Simulation summary

Calculations on CsSmO2 in P63/mmc, hexagonal (T/K = 300) with r2SCAN yield a third-order force as a percentage of the second-order force for classical thermal displacements of 19, a 4ph percentage of the scattering rate of heat-carrying modes of 11 and a percentage of lattice thermal conductivity from wave-like tunnelling of 3.
Calculations on LaUO2Cl2 in P4mm, tetragonal (T/K = 600) with r2SCAN+U yield a third-order force as a percentage of the second-order force for classical thermal displacements of 20, a 4ph percentage of the scattering rate of heat-carrying modes of 14 and a percentage of lattice thermal conductivity from wave-like tunnelling of 15.
Calculations on thulium vanadate (TmVO4) in I41/amd, tetragonal (T/K = 600) with r2SCAN yield a third-order force as a percentage of the second-order force for classical thermal displacements of 19, a 4ph percentage of the scattering rate of heat-carrying modes of 12 and a percentage of lattice thermal conductivity from wave-like tunnelling of 13.
Calculations on BaNiTeO6 in P312, trigonal (T/K = 300) with r2SCAN+U yield a third-order force as a percentage of the second-order force for classical thermal displacements of 13, a 4ph percentage of the scattering rate of heat-carrying modes of 5 and a percentage of lattice thermal conductivity from wave-like tunnelling of 1.
With r2SCAN+rVV10, we obtain for BiSbTe3 in P21/m, monoclinic (T/K = 300) a third-order force as a percentage of the second-order force for classical thermal displacements of 22, a 4ph percentage of the scattering rate of heat-carrying modes of 9 and a percentage of lattice thermal conductivity from wave-like tunnelling of 20.
With r2SCAN, we obtain for Sc3Te2S2 in C2/m, monoclinic (T/K = 600) a third-order force as a percentage of the second-order force for classical thermal displacements of 26, a 4ph percentage of the scattering rate of heat-carrying modes of 9 and a percentage of lattice thermal conductivity from wave-like tunnelling of 5.
Calculations on Ca2SnVO6 in P21/c (at 600 K) with r2SCAN+U yield a third-order force as a percentage of the second-order force for classical thermal displacements of 23, a 4ph percentage of the scattering rate of heat-carrying modes of 8 and a percentage of lattice thermal conductivity from wave-like tunnelling of 27.
With r2SCAN+rVV10, we obtain for Cs2PdI2Br4 in I4/mmm, tetragonal (T/K = 300) a third-order force as a percentage of the second-order force for classical thermal displacements of 24, a 4ph percentage of the scattering rate of heat-carrying modes of 20 and a percentage of lattice thermal conductivity from wave-like tunnelling of 25.
With r2SCAN, we obtain for La6MnGe2S14 in P3, trigonal (T/K = 300) a third-order force as a percentage of the second-order force for classical thermal displacements of 17, a 4ph percentage of the scattering rate of heat-carrying modes of 5 and a percentage of lattice thermal conductivity from wave-like tunnelling of 12.
Calculations on CaYAgTe2Se in Cmcm (at 300 K) with r2SCAN+rVV10 yield a third-order force as a percentage of the second-order force for classical thermal displacements of 22, a 4ph percentage of the scattering rate of heat-carrying modes of 11 and a percentage of lattice thermal conductivity from wave-like tunnelling of 14.
Calculations on ErAsSe in Pnma, orthorhombic (T/K = 300) with r2SCAN yield a third-order force as a percentage of the second-order force for classical thermal displacements of 17, a 4ph percentage of the scattering rate of heat-carrying modes of 9 and a percentage of lattice thermal conductivity from wave-like tunnelling of 2.
With r2SCAN, we obtain for TiFeRhGa in F-43m, cubic (T/K = 300) a third-order force as a percentage of the second-order force for classical thermal displacements of 12, a 4ph percentage of the scattering rate of heat-carrying modes of 8 and a percentage of lattice thermal conductivity from wave-like tunnelling of 1.